## amorphous Si63Y25Al12 oxynitride with 23% N
r2SCAN+rVV10 results
remark: a learned potential made the glass
Cahill-Pohl lower limit to the thermal conductivity at room temperature: 1.2 W/(m K)
high-temperature k_min from the Cahill model: 1.5 W/(m K)
longitudinal sound speed cL: 6.74 km/s
transverse elastic wave velocity: 3.74 km/s

## glassy Ta0.5Zr0.3La0.2O2.15
r2SCAN+rVV10 results
remark: a learned potential made the glass
Cahill-Pohl lower limit to the thermal conductivity at room temperature: 0.83 W/(m K)
high-temperature k_min from the Cahill model: 0.91 W/(m K)
longitudinal sound speed cL: 4.51 km/s
transverse elastic wave velocity: 2.38 km/s

## glassy Zr0.46Hf0.24Ti0.16Lu0.14O1.93
r2SCAN+rVV10 results
remark: a learned potential made the glass
Cahill-Pohl lower limit to the thermal conductivity at room temperature: 0.99 W/(m K)
high-temperature k_min from the Cahill model: 1.1 W/(m K)
longitudinal sound speed cL: 5.34 km/s
transverse elastic wave velocity: 2.78 km/s

## glassy Ti0.57Si0.29Ta0.14O2.07
r2SCAN+rVV10 results
remark: a learned potential made the glass
Cahill-Pohl lower limit to the thermal conductivity at room temperature: 0.98 W/(m K)
high-temperature k_min from the Cahill model: 1.1 W/(m K)
longitudinal sound speed cL: 5.14 km/s
transverse elastic wave velocity: 2.90 km/s

## glassy Se0.44Ge0.31Si0.13In0.12
r2SCAN+rVV10 results
remark: a learned potential made the glass; its conductivities tend to be high
Cahill-Pohl lower limit to the thermal conductivity at room temperature: 0.40 W/(m K)
high-temperature k_min from the Cahill model: 0.41 W/(m K)
longitudinal sound speed cL: 3.12 km/s
transverse elastic wave velocity: 1.72 km/s

## glassy Si0.94Ca0.06O1.94
r2SCAN+rVV10 results
remark: a learned potential made the glass
Cahill-Pohl lower limit to the thermal conductivity at room temperature: 1.0 W/(m K)
high-temperature k_min from the Cahill model: 1.2 W/(m K)
longitudinal sound speed cL: 5.85 km/s
transverse elastic wave velocity: 3.48 km/s

## amorphous Sn51In49 oxide
r2SCAN+rVV10 results
remark: a learned potential made the glass
Cahill-Pohl lower limit to the thermal conductivity at room temperature: 0.91 W/(m K)
high-temperature k_min from the Cahill model: 1.0 W/(m K)
longitudinal sound speed cL: 5.01 km/s
transverse elastic wave velocity: 2.54 km/s

## amorphous In52Zn36Sn12 oxide
r2SCAN+rVV10 results
remark: a learned potential made the glass
Cahill-Pohl lower limit to the thermal conductivity at room temperature: 0.91 W/(m K)
high-temperature k_min from the Cahill model: 1.0 W/(m K)
longitudinal sound speed cL: 5.01 km/s
transverse elastic wave velocity: 2.52 km/s

## amorphous Ga36Sn24In20Zn20 oxide
r2SCAN+rVV10 results
remark: a learned potential made the glass
Cahill-Pohl lower limit to the thermal conductivity at room temperature: 0.95 W/(m K)
high-temperature k_min from the Cahill model: 1.1 W/(m K)
longitudinal sound speed cL: 5.14 km/s
transverse elastic wave velocity: 2.63 km/s

## glassy Al0.76Si0.12Zr0.12O1.62
r2SCAN+rVV10 results
remark: a learned potential made the glass
Cahill-Pohl lower limit to the thermal conductivity at room temperature: 1.3 W/(m K)
high-temperature k_min from the Cahill model: 1.7 W/(m K)
longitudinal sound speed cL: 7.38 km/s
transverse elastic wave velocity: 4.02 km/s